First-principles data

Q: What does PBEsol give for YHfCo11 (space group Imm2) (remark: another spin order may be lower)?
A: The total magnetic moment per formula unit is 14.51 μB.

Q: What does r2SCAN give for Mn2TeO6 (space group P42/mnm)?
A: The magnetic moment is 0.00 μB/formula unit.

Task: estimate the r2SCAN result for In2Sc5TiAg4 (space group I4/mmm) (remark: another spin order may be lower).
Answer: net moment per formula unit 2.24 μB

Task: estimate the r²SCAN+rVV10 result for Rb2TlBiF6 (space group R3).
Answer: magnetic moment per formula unit 0.00 μB

Task: estimate the r2SCAN result for MgZnGa (space group P-6m2).
Answer: total spin moment 0.00 μB per formula unit

Task: estimate the r2SCAN result for Nb5Ge3 (space group I4/mcm).
Answer: total magnetic moment 0.00 μB/formula unit

Q: What does r2SCAN give for Zr5N2 (space group C2/c)?
A: The net magnetic moment is 0.00 μB/formula unit.

Q: What does r²SCAN+rVV10 give for Tl2SrPuSe4 (space group P2/m)?
A: The net moment per formula unit is 0.00 μB.

Task: estimate the HSE06 result for Ca11Pd2Ge17O48 (space group P1).
Answer: magnetic moment 0.00 μB per formula unit

Task: estimate the r2SCAN result for RbZnGaSb2O8 (space group P42/m).
Answer: net magnetic moment 0.00 μB/formula unit

Task: estimate the HSE06 result for Cu2Te (space group Fm-3m).
Answer: magnetic moment per formula unit 0.00 μB

Task: estimate the r²SCAN+rVV10 result for YbInBr4 (space group P2/m).
Answer: magnetic moment per formula unit 0.00 μB

Q: What does PBEsol give for yavapaiite-type BaMoP2O8 (remark: other calculations of this phase find no net moment)?
A: The magnetic moment is 2.00 μB per formula unit.

Task: estimate the PBE result for Mo4Mn2B (space group Fd-3m) (remark: another spin order may be lower).
Answer: total magnetic moment 2.67 μB per formula unit

Q: What does r²SCAN+rVV10 give for Li2ZnSb (space group Fm-3m)?
A: The magnetic moment per formula unit is 0.00 μB.

Task: estimate the r²SCAN+rVV10 result for BaSn2S3 (space group P21/m).
Answer: total spin moment per formula unit 0.00 μB

Q: What does r²SCAN+U give for CuMnTeO5F (space group Pna21)?
A: The magnetic moment is 0.00 μB/formula unit.

Q: What does LDA (VWN) give for MnRhPtAu (space group Pmmm)?
A: The total magnetic moment is 0.00 μB/formula unit.

Q: What does r2SCAN give for La2AgAl2Si (space group C2/m)?
A: The total spin moment is 0.00 μB per formula unit.

Task: estimate the MS-B86bl result for Rh4Co5Ni (space group P-6m2) (remark: another spin order may be lower).
Answer: magnetic moment 11.37 μB per formula unit

Q: What does r2SCAN give for Ta3Ru5B2 (space group P4/mbm)?
A: The magnetic moment is 0.00 μB/formula unit.

Q: What does r2SCAN give for Mg2CoRuSb2 (space group Ibam)?
A: The net magnetic moment is 0.00 μB per formula unit.

Task: estimate the HSE06 result for In2Ti2O7 (space group Fd-3m).
Answer: magnetic moment 0.00 μB per formula unit

Q: What does r2SCAN give for orthorhombic BaPbO3?
A: The net magnetic moment is 0.00 μB/formula unit.